First-principles data

According to EV93, a neutral Co interstitial in Rb2CoI4 (space group P21/m) (28-atom cell) has a calculated widest gap near the Fermi level of 0.620 eV and a calculated gap between filled and empty levels of 0.000 eV.
According to HSE06+D3(BJ), InGa3TeSe3 (space group P1) has a calculated widest gap near the Fermi level of 0.832 eV and a calculated gap between filled and empty levels of 0.832 eV.
At the vdW-DF level, Tl substituting for Al in 3R-CuAlO₂ (1 in 16) shows a calculated widest gap near the Fermi level of 1.712 eV and a calculated gap between filled and empty levels of 1.712 eV.
At the HSE06 level, trigonal BaZnOS (space group P3m1, #156) shows a calculated widest gap near the Fermi level of 3.534 eV and a calculated gap between filled and empty levels of 3.534 eV. Experiment gives BaZnOS (orthorhombic) a band gap of 3.9 eV.
At the HSE06 level, neutral antisite Cd on the Zn sublattice (site 1 of 4) in monoclinic Cd₃Zn₄O₇ (space group Cm, #8) (28-atom cell) shows a calculated widest gap near the Fermi level of 1.508 eV and a calculated gap between filled and empty levels of 1.508 eV.
At the DSH level, P substituting for O (site 1 of 4) in monoclinic AlNbO4 (space group C2/m) (1 in 32) shows a calculated widest gap near the Fermi level of 3.069 eV, a calculated gap between filled and empty levels of 3.069 eV, a net spin moment of the cell of 1 μB and a largest spin moment on one atom of 0.360 μB.
At the MS2 level, trigonal Ba₂BO₃Br (space group P3̄m1, #164) shows a calculated widest gap near the Fermi level of 3.928 eV and a calculated gap between filled and empty levels of 3.928 eV.
According to HSE06, AuInCr4S8 (space group F-43m) has a calculated widest gap near the Fermi level of 0.972 eV, a calculated gap between filled and empty levels of 0.972 eV and a largest spin moment on one atom of 3.088 μB.
According to HSE06, a neutral vacancy on the S sublattice in tetragonal Li₂MgGeS₄ (space group I4̄, #82) (32-atom cell) has a calculated widest gap near the Fermi level of 3.133 eV and a calculated gap between filled and empty levels of 3.133 eV.
At the HSE06 level, orthorhombic BiO₂ (space group Pnna, #52) shows a calculated widest gap near the Fermi level of 2.207 eV and a calculated gap between filled and empty levels of 2.207 eV. Measurements on BiO2 (monoclinic, C2/c) find an optical gap of 2.0 eV (powder, UV-Vis diffuse reflectance).
At the PBE0-1/3 level, Si substituting for W in SrWO4 (space group C2/c) (1 in 4) (remark: doubtful) shows a calculated widest gap near the Fermi level of 3.892 eV.
According to PBEsol, neutral He in an interstitial position in triclinic KH₄MnO₂Cl₃ (space group P1̄, #2) (44-atom cell) has a calculated widest gap near the Fermi level of 2.081 eV and a calculated gap between filled and empty levels of 2.081 eV.